Calculated properties

kesterite Ag₂ZnGeSe₄, V_{Ge}, optimal growth conditions for forming the defect / r²SCAN with HSE06 band edges (remark: further charges may be stable) / formation energy with Fermi level at valence band top (charge +2): 1.31 eV / formation energy with Fermi level at valence band top (charge +1): 1.69 eV / formation energy with Fermi level at valence band top (charge 0): 2.19 eV / formation energy with Fermi level at valence band top (charge -1): 3.23 eV / formation energy with Fermi level at valence band top (charge -2): 4.30 eV / formation energy with Fermi level at valence band top (charge -3): 5.65 eV
SrSnTeO₆ (#149), Sb_{Te}, optimal growth conditions for forming the defect / r²SCAN with HSE06 band edges (remark: further charges may be stable) / formation energy with Fermi level at valence band top (charge 0): 1.77 eV / formation energy with Fermi level at valence band top (charge -1): 3.53 eV
Ca₂ZrO₄ (#55), V_{Ca}, optimal growth conditions for forming the defect / r²SCAN with HSE06 band edges (remark: further charges may be stable) / formation energy with Fermi level at valence band top (charge +2): 2.80 eV / formation energy with Fermi level at valence band top (charge +1): 3.56 eV / formation energy with Fermi level at valence band top (charge 0): 4.38 eV / formation energy with Fermi level at valence band top (charge -1): 4.87 eV / formation energy with Fermi level at valence band top (charge -2): 6.07 eV
lead titanate (#15), V_{O}, 8f site at (0.1, 0.32, 0.42), most favorable growth conditions for the defect / r²SCAN with HSE06 band edges (remark: further charges may be stable) / formation energy with Fermi level at valence band top (charge +2): -3.43 eV / formation energy with Fermi level at valence band top (charge +1): -0.36 eV / formation energy with Fermi level at valence band top (charge 0): 2.52 eV
cristobalite-type germanium dioxide (#92), Geᵢ, optimal growth conditions for forming the defect / r²SCAN with HSE06 band edges (remark: further charges may be stable) / formation energy with Fermi level at valence band top (charge +4): -5.98 eV / formation energy with Fermi level at valence band top (charge +3): -5.27 eV / formation energy with Fermi level at valence band top (charge +2): -4.74 eV / formation energy with Fermi level at valence band top (charge 0): 3.10 eV
ZnInAlO₄ (#63), V_{O}, 8g position, fractional coordinates 0.24, 0.51, 0.25, growth environment where the defect forms most readily / r²SCAN with HSE06 band edges (remark: further charges may be stable) / formation energy with Fermi level at valence band top (charge +2): -2.05 eV / formation energy with Fermi level at valence band top (charge +1): 0.30 eV / formation energy with Fermi level at valence band top (charge 0): 2.54 eV
AgCu₂NbSe₄ (#111), Ti_{Nb}, optimal growth conditions for forming the defect / r²SCAN+rVV10 with HSE06 band edges / formation energy with Fermi level at valence band top (charge 0): 0.92 eV / formation energy with Fermi level at valence band top (charge -1): 1.15 eV
Ru₂HfSi (#225), V_{Hf}, optimal growth conditions for forming the defect / r²SCAN with HSE06 band edges (remark: further charges may be stable) / formation energy with Fermi level at valence band top (charge -4): 1.90 eV
PdTiO₄ (#109), V_{Pd}, in equilibrium with the competing phases the host would decompose into / r²SCAN with HSE06 band edges / formation energy with Fermi level at valence band top (charge +2): 2.95 eV / formation energy with Fermi level at valence band top (charge 0): 4.51 eV / formation energy with Fermi level at valence band top (charge -4): 9.27 eV
Cu3PSe4 (Pmn21), interstitial H, in the growth that favours it most / r²SCAN with HSE06 band edges / formation energy with Fermi level at valence band top (charge +1): 1.39 eV / formation energy with Fermi level at valence band top (charge 0): 1.97 eV / formation energy with Fermi level at valence band top (charge -1): 2.14 eV
Ca3In2As4 (Pnnm), interstitial In, in the growth that favours it most / r²SCAN+rVV10 with HSE06 band edges / formation energy with Fermi level at valence band top (charge +3): 1.46 eV / formation energy with Fermi level at valence band top (charge +2): 1.67 eV / formation energy with Fermi level at valence band top (charge +1): 1.97 eV / formation energy with Fermi level at valence band top (charge 0): 2.84 eV
BaSc2Si3O10 (P21/m), Sc on Ba's site, in the growth that favours it most / r²SCAN with HSE06 band edges / formation energy with Fermi level at valence band top (charge +1): -1.89 eV / formation energy with Fermi level at valence band top (charge 0): 2.71 eV / formation energy with Fermi level at valence band top (charge -1): 8.62 eV / formation energy with Fermi level at valence band top (charge -2): 14.33 eV / formation energy with Fermi level at valence band top (charge -3): 20.74 eV
lithium niobate-type magnesium titanate, Al_{Mg}, optimal growth conditions for forming the defect / r²SCAN with HSE06 band edges (remark: further charges may be stable) / formation energy with Fermi level at valence band top (charge +1): -3.60 eV / formation energy with Fermi level at valence band top (charge 0): 0.64 eV
Ag₂SnGeS₄ (#31), Sb_{Ge}, optimal growth conditions for forming the defect / r²SCAN with HSE06 band edges / formation energy with Fermi level at valence band top (charge +1): 0.04 eV / formation energy with Fermi level at valence band top (charge 0): 1.33 eV / formation energy with Fermi level at valence band top (charge -1): 2.42 eV
CaGe₄O₉ (#5), Geᵢ, optimal growth conditions for forming the defect / r²SCAN with HSE06 band edges / formation energy with Fermi level at valence band top (charge +4): -8.34 eV / formation energy with Fermi level at valence band top (charge +3): -6.45 eV / formation energy with Fermi level at valence band top (charge +2): -5.27 eV / formation energy with Fermi level at valence band top (charge +1): -1.15 eV / formation energy with Fermi level at valence band top (charge -1): 8.10 eV / formation energy with Fermi level at valence band top (charge -2): 12.61 eV
ZrSi₂O₆ (#15), Al_{Zr}, optimal growth conditions for forming the defect / r²SCAN with HSE06 band edges / formation energy with Fermi level at valence band top (charge +2): 2.63 eV / formation energy with Fermi level at valence band top (charge +1): 2.16 eV / formation energy with Fermi level at valence band top (charge 0): 2.14 eV / formation energy with Fermi level at valence band top (charge -1): 3.67 eV
SrSbS2F (P-1), S on F's site, site 2i at 0.0 0.25 1.0, in the growth that favours it most / r²SCAN+rVV10 with HSE06 band edges (remark: further charges may be stable) / formation energy with Fermi level at valence band top (charge 0): 2.69 eV / formation energy with Fermi level at valence band top (charge -1): 4.08 eV
Ba₃Sr₄O₇ (#71), La_{Sr}, Wyckoff position 4i (0, 0, 0.43), at the chemical potential limit that most favours the defect / r²SCAN with HSE06 band edges / formation energy with Fermi level at valence band top (charge +1): -3.36 eV / formation energy with Fermi level at valence band top (charge 0): 0.49 eV
SrHg₂O₂Cl₂ (#14), Hg_{Sr}, in equilibrium with the competing phases the host would decompose into / r²SCAN with HSE06 band edges / formation energy with Fermi level at valence band top (charge -1): 4.31 eV / formation energy with Fermi level at valence band top (charge -2): 7.78 eV
AgIn3P2Te2 (P-4m2), Te vacancy, in the growth that favours it most / r²SCAN+rVV10 with HSE06 band edges / formation energy with Fermi level at valence band top (charge 0): 1.18 eV / formation energy with Fermi level at valence band top (charge -2): 2.93 eV
monoclinic GaTe (C2/m), I on Te's site, site 4i at 0.04 0 0.33, in the growth that favours it most / r²SCAN+rVV10 with HSE06 band edges / formation energy with Fermi level at valence band top (charge +1): 0.26 eV / formation energy with Fermi level at valence band top (charge -1): 2.82 eV
calcium magnesium metasilicate (#15), Mg_{Ca}, optimal growth conditions for forming the defect / r²SCAN with HSE06 band edges / formation energy with Fermi level at valence band top (charge 0): -0.04 eV
NaSn₂(PO₄)₃ (#167), Snᵢ, optimal growth conditions for forming the defect / r²SCAN with HSE06 band edges (remark: further charges may be stable) / formation energy with Fermi level at valence band top (charge -2): 12.09 eV
Ag₃AsSe₄ (#31), V_{Se}, 4b (0.24 0.63 0.5), allowed μi giving the lowest defect E_form / r²SCAN+rVV10 with HSE06 band edges (remark: further charges may be stable; From another starting structure this defect rearranged the whole cell, so a lower form exists, its energies are upper limits, and its levels may be wrong) / formation energy with Fermi level at valence band top (charge 0): 0.91 eV
YNiSb (#216), Ge_{Sb}, optimal growth conditions for forming the defect / r²SCAN with HSE06 band edges / formation energy with Fermi level at valence band top (charge 0): 0.53 eV / formation energy with Fermi level at valence band top (charge -1): 0.55 eV
o-silicon phosphide, C_{P}, 4a site at x = 0, y = 0.11, z = 0.35, growth conditions giving the lowest defect formation energy / r²SCAN+rVV10 with HSE06 band edges / formation energy with Fermi level at valence band top (charge +1): 2.30 eV / formation energy with Fermi level at valence band top (charge 0): 2.00 eV / formation energy with Fermi level at valence band top (charge -1): 2.91 eV
K2Au2SnS4 (P-1), Ba on Au's site, site 2i at 0.47 0.28 0.18, in the growth that favours it most / r²SCAN+rVV10 with HSE06 band edges / formation energy with Fermi level at valence band top (charge +1): 0.65 eV / formation energy with Fermi level at valence band top (charge -1): 4.68 eV
K2AuP (Cmcm), Au vacancy, in the growth that favours it most / r²SCAN+rVV10 with HSE06 band edges / formation energy with Fermi level at valence band top (charge -1): 1.54 eV
SrCu₂O₂ (#141), V_{Sr}, optimal growth conditions for forming the defect / r²SCAN with HSE06 band edges (remark: further charges may be stable) / formation energy with Fermi level at valence band top (charge -2): 2.80 eV
InGa₃O₆ (#2), Inᵢ, optimal growth conditions for forming the defect / r²SCAN with HSE06 band edges / formation energy with Fermi level at valence band top (charge 0): 5.62 eV
NaW2O5(AsO4) (P212121), Na vacancy, in the growth that favours it most / r²SCAN with HSE06 band edges / formation energy with Fermi level at valence band top (charge +1): 2.31 eV / formation energy with Fermi level at valence band top (charge -1): 3.27 eV
SrY2O4 (Pnma), interstitial Sr, in the growth that favours it most / r²SCAN with HSE06 band edges (remark: further charges may be stable) / formation energy with Fermi level at valence band top (charge +2): -2.31 eV / formation energy with Fermi level at valence band top (charge 0): 7.88 eV